Calculated properties

Calculations on rhombohedral AgCo$_3$Ir (R3m) with SevenNet-l3i5 (machine-learned potential) yield a volume of the unit cell (hexagonal axes, 15 atoms) of 199.8 Å³ and a volume per atom of 13.32 Å³. With r²SCAN+rVV10, we obtain for DyOCl (P4/nmm) a unit-cell volume of 98.76 Å³ and a number of formula units Z of 2. With revPBE+D3(BJ), we obtain for wurtzite aluminum phosphide a unit-cell volume of 79.56 Å³ and a number of formula units Z of 2. Calculations on SnGeO4 (Cmmm) with r²SCAN yield a volume of the unit cell of 128.4 Å³, a number of formula units Z of 2 and a volume per atom of 10.70 Å³. With EAM (force field), we obtain for MgPd5Al2 (I4/mmm) (remark: doubtful: it relaxed to a cell whose proportions differ from the given one's by over 8%) a volume of the conventional unit cell (Z = 2) of 252.0 Å³. Calculations on orthorhombic Ag$_5$NiSn$_2$ (Pmm2) with r²SCAN yield a unit cell volume of 141.7 Å³ and a number of formula units Z of 1. Calculations on In2GaAlSb4 (No. 6) with PET-MAD-S 1.6 (machine-learned potential) yield a cell volume (8 atoms) of 256.5 Å³. Calculations on monoclinic FeO$_6$Pb$_2$Ta (C2/m) with PBEsol yield a unit cell volume of 253.0 Å³ and a number of formula units Z of 2. With r²SCAN, we obtain for B2 FeRh (Pm-3m) a conventional cell volume (Z = 1) of 26.80 Å³. With r²SCAN, we obtain for hexagonal Ag$_2$CuZn$_3$ (P$\bar{6}$2m) a cell volume V of 262.6 Å³ and a number of atoms in the cell of 18. With HISS, we obtain for TaW2Mo (C2/m) a unit cell volume (8 atoms) of 128.5 Å³. With LDA, we obtain for tetragonal InN$_2$Sc (I4$_1$/amd) a unit cell volume (16 atoms) of 186.7 Å³. Calculations on hexagonal GeSiSn$_2$ (P6$_3$mc) with r²SCAN yield a cell volume V of 671.0 Å³, a number of formula units Z of 6 and a volume per atom of 27.96 Å³. Calculations on K3SbS4 (R3c) with PET-OMAD-S+D3(BJ) (machine-learned potential) yield a cell volume (hexagonal axes) of 1253 Å³, a number of atoms in the cell of 48 and a volume per atom of 26.11 Å³. Calculations on hexagonal LaY (P$\bar{6}$m2) with LDA yield a unit cell volume (2 atoms) of 62.60 Å³ and a volume per atom of 31.30 Å³. With r²SCAN, we obtain for Pb3Ti2SnO9 (P4/mmm) a unit cell volume (15 atoms) of 190.5 Å³ and a volume per atom of 12.70 Å³.